First-principles data

## Ti<sub>3</sub>CuAl<sub>3</sub>Ge<sub>2</sub> (space group No. 189)
r2SCAN meta-GGA results
remark: metallic, and in good metals electrons carry most of the heat
bulk/shear modulus ratio: 1.82
compressional wave velocity: 6.58 km/s
transverse sound velocity: 3.71 km/s
average acoustic velocity: 4.12 km/s
Debye temperature θ<sub>D</sub>: 496 K
minimum lattice thermal conductivity κ<sub>min</sub>: 1.3 W/m-K

## ScZrNi<sub>2</sub> (space group No. 38)
r2SCAN meta-GGA results
C<sub>44</sub>: 23.4 GPa
C<sub>55</sub>: 49.8 GPa
C<sub>66</sub>: 55.7 GPa

## Sr3PdIrO6 (space group C2/c)
r2SCAN meta-GGA results
C<sub>46</sub>: -1.4 GPa

## Cs<sub>2</sub>Ga<sub>2</sub>As<sub>2</sub>O (space group No. 12)
r²SCAN+rVV10 shifted to the HSE06 gap results
long-wavelength refractive index: 2.57
high-frequency dielectric constant ε<sub>∞</sub>: 6.61
589 nm refractive index: 2.92
long-wavelength birefringence: 0.456
optical anisotropy Δn (589 nm): 0.878
direct absorption edge (α = 1 μm⁻¹): 2.10 eV

## GeAs<sub>2</sub>S (space group No. 31)
r²SCAN+rVV10 results
calculated energy gap: 0.62 eV

## hP12-WB<sub>2</sub> (space group No. 194), at 300 K
r2SCAN meta-GGA results
cubic force at classical thermal amplitudes (% of harmonic): 13
100 × τ<sub>4ph</sub>⁻¹/τ<sub>total</sub>⁻¹ for heat-carrying modes: 3
percentage contribution of tunneling to thermal conductivity: 0.00

## celsian-type BaAl<sub>2</sub>Ge<sub>2</sub>O<sub>8</sub>
r2SCAN meta-GGA results
C<sub>44</sub>: 25.3 GPa
C<sub>55</sub>: 38.1 GPa
C<sub>66</sub>: 21.1 GPa
C<sub>15</sub>: 12.4 GPa
C<sub>25</sub>: -13.8 GPa
C<sub>35</sub>: 1.2 GPa

## TaNiB2 (space group Pnma)
r2SCAN meta-GGA results
C<sub>11</sub>: 537 GPa
C<sub>12</sub>: 211 GPa
C<sub>13</sub>: 136 GPa
C<sub>22</sub>: 535 GPa
C<sub>23</sub>: 184 GPa
C<sub>33</sub>: 586 GPa